Formula	Case	Method	Remark	Result
a-O63.64Zr18.18Al18.18	N_i defect, avg. over sites, EF = 0 at the VBM, N2 molecule reference	DFT-HSE06	this method failed its lab check; a learned potential made the glass	formation energy (charge +1) 1.29 eV; formation energy (charge 0) 3.63 eV; formation energy (charge -1) 6.18 eV; formation energy (charge -2) 9.67 eV; formation energy (charge -3) 12.43 eV
a-O66.67Ti33.33	Zn_i defect, site-averaged, EF at VBM, referenced to hcp Zn	DFT-r2SCAN	the same calculation in HSE06 failed its lab check; a learned potential made the glass	formation energy (charge +2) -4.86 eV; formation energy (charge +1) -2.14 eV; formation energy (charge 0) 0.82 eV